Crystal, Space group, Theory, Volume [Å³ per atom]
rhombohedral CdIn₄P₄Se, #160, r2SCAN, 26
Y2Ga2AlN5, R-3m, PET-OMat-S (machine-learned potential), 11